r2SCAN shifted to the HSE06 gap gives Ca2Ge (space group Fm-3m) a refractive index n (λ → ∞) of 3.16, a high-frequency relative permittivity of 9.99, a RI at 589 nm of 2.99, a direct absorption edge (α = 1 μm⁻¹) of 1.08 eV, a calculated excess of the optical onset over the energy gap of 0.05 eV and a direct absorption edge (α = 10 μm⁻¹) of 1.40 eV. G₀W₀@r2SCAN gives Rb2Er(SeO3)F3 (space group R3m) (gap: G0W0) (remark: 4f levels left out) a minimum vertical gap from one-shot GW before the excitonic correction of 8.06 eV. DFT (PBEsol) gives a Ga_Ge center in chalcopyrite magnesium germanium arsenide (1 out of 8) a substitution energy E_sub of 0.21 eV. r2SCAN with HSE06 band edges predicts that an O_i center in X2 phase YSO (remark: further charges may be stable) has a (+1/+2) level relative to the valence band maximum of 0.97 eV, a (+1/+2) level's depth below the conduction band minimum of 5.54 eV, a (0/+1) level relative to the valence band maximum of 1.09 eV, a (0/+1) level's depth below the conduction band minimum of 5.42 eV, a (−2/0) level relative to the valence band maximum of 2.95 eV and a (−2/0) level's depth below the conduction band minimum of 3.56 eV. HSE06 with spin–orbit coupling gives hole-type charge carriers in HgSnSe (space group P3m1) an absolute Seebeck coefficient S(T = 900 K) at doping level N = 1e+18 cm⁻³ of -34 μV K⁻¹, an absolute Seebeck coefficient S(T = 900 K) at doping level N = 1e+19 cm⁻³ of -33 μV K⁻¹, an absolute Seebeck coefficient S(T = 900 K) at doping level N = 1e+20 cm⁻³ of -20 μV K⁻¹ and an absolute Seebeck coefficient S(T = 900 K) at doping level N = 1e+21 cm⁻³ of 53 μV K⁻¹. r2SCAN meta-GGA predicts that LaCo3Al2 (space group P6/mmm) has a N(E) within ~0.4 eV of E_F of 0.639 states/eV per atom, a spin polarisation near the Fermi level of -9.52 % and a largest atomic spin magnetic moment of 1.485 Bohr magnetons. r2SCAN+rVV10 predicts that Sr17Ta10S42 (space group P1) has an energy above the convex hull of 6 meV/atom, an atomization energy per atom of 5.36 eV per atom, a theoretical density of 4.35 g/cm^3 and a spin-orbit-corrected formation energy per atom of -1.802 eV per atom. r2SCAN meta-GGA gives Y5ZnSi2 (space group I4/mcm) a calculated band-gap energy of 0.00 eV. r2SCAN meta-GGA predicts that LiErW2O8 (space group P2/c) (remark: without LO-TO splitting) has a maximum zone-center phonon frequency (no LO-TO splitting) of 923 cm⁻¹. r2SCAN+rVV10 gives Y6PdBr10 (space group P-1) (300 K) a lattice thermal conductivity κ_L of an individual 100 nm crystallite along the a axis of 0.81 W/m-K, an intragranular κ_lat along the b axis (grain size 100 nm) of 0.71 W/m-K and a κ_L along c in a single 100 nm grain of 0.65 W/m-K. r2SCAN meta-GGA predicts that HfTi2GeN (space group Cmcm) has an average volume per atom of 14.3 Å^3/atom. r2SCAN meta-GGA predicts that NbV2O3 (space group P4/mmm) has a site magnetic moment (max.) of 1.11 Bohr magnetons, a μ_0M_s of 0.00 T, an absolute DOS spin polarization at E_F of 0.00 % and a ferromagnetic stabilization energy relative to the lowest competing magnetic order of -44 meV per magnetic atom. r2SCAN+rVV10 shifted to the HSE06 gap gives Hg11Ga4As4Br16 (space group C2/m) a calculated excess of the optical onset over the energy gap of 0.27 eV, a direct absorption edge (α = 10 μm⁻¹) of 2.70 eV, a direct absorption coefficient at 589 nm of 0.00 per μm and an ideal solar cell efficiency for a 0.5 μm thick absorber with direct absorption only of 14.7 %. r2SCAN+rVV10 predicts that Y3In3PaSe8 (space group R-3m) has an electric field gradient (EFG) V_zz at yttrium nuclei of 1.10 ×10²¹ V/m², an asymmetry parameter η of the Y EFG tensor of 0.03, an electric field gradient (EFG) V_zz at indium nuclei of -2.12 ×10²¹ V/m², an asymmetry parameter η of the In EFG tensor of 0.09, a size of the In NMR quadrupolar coupling C_Q of 39.6 MHz and a highest In NQR frequency of 6.60 MHz. r2SCAN meta-GGA predicts that Mg2LaTaO6 (space group R-3) has a lowest photon energy hν with α ≥ 10 μm⁻¹ of 4.954 eV, a reflectance R at λ = 589 nm of 12.06 %, a RI at 589 nm of 2.064, an optical extinction coefficient at a wavelength of 589 nm of 0.000, a RI at 193 nm of 2.136 and an optical extinction coefficient at a wavelength of 193 nm of 1.069. r2SCAN meta-GGA predicts that Mg3Au (space group P63/mmc) (remark: has imaginary modes; without LO-TO splitting) has a maximum zone-center phonon frequency (no LO-TO splitting) of 296 cm⁻¹. r2SCAN+U gives KNaPuCl6 (space group P-31c) an unsigned on-site spin magnetic moment (Pu, w/ SOC) of 3.68 Bohr magnetons and a net spin magnetisation including spin-orbit coupling of 3.86 μB per formula unit. r2SCAN meta-GGA gives CoNi5 (space group Amm2) a worst-axis ρ_0λ of 9.20 ×10⁻¹⁶ Ω m² and a transport spin polarization of 62 %. r2SCAN meta-GGA predicts that Y4TlIn3 (space group P4/mmm) has an interband part of Im ε(ω) at a photon energy of 3 eV of 10 and an interband part of Im ε(ω) at a photon energy of 5 eV of 6.4. vdW-DF3-opt2 gives wurtzite cadmium selenide a bulk modulus B of 49 GPa. Experimentally, CdSe (P63mc) has a bulk modulus of 54 GPa (polycrystal, 298 K). HSE06 hybrid DFT gives CsRbAt2O6 (space group Pm) a calculated direct band gap of 2.80 eV, a calculated band gap with SOC of 1.81 eV and a calculated direct gap E_g,dir with spin-orbit coupling included of 1.81 eV. r2SCAN+rVV10 predicts that C4H12CuN10O2 (space group P21/c) has a magnetic moment of 0.03 μ_B/atom. r2SCAN with HSE06 band edges gives Al2O3 with a crystalline Cr metal gate, with 7 interfacial O atoms per nm² (remark: a learned potential made the glass; doubtful) a p-type Schottky barrier of 2.841 eV. r2SCAN meta-GGA gives Er2Rh3Si (space group R-3m) an erbium 5d occupation number per atom of 2.1, a band center ε_5d − E_F of occupied Er states of -2.83 eV, a rhodium 4d occupation number per atom of 8.4, a band center ε_4d − E_F of occupied Rh states of -2.77 eV, a silicon 3p occupation number per atom of 2.8 and a band center ε_3p − E_F of occupied Si states of -3.97 eV.